First-principles data

[DFT-PBEsol] SnSi₃ (P3m1): cell volume = 93.59 Å³, number of atoms in the cell = 4
[DFT-r2SCAN] Hf2AgAu (P4mm): cell volume = 77.08 Å³, number of atoms in the cell = 4
[PET-OMat-S (machine-learned potential)] CdHg₄Se₄Te (Imm2): cell volume = 637.4 Å³, number of formula units Z = 2
[DFT-r2SCAN] BaGa₂Sn₆ (P4/mmm): cell volume = 244.8 Å³, number of atoms in the cell = 9, volume per atom = 27.20 Å³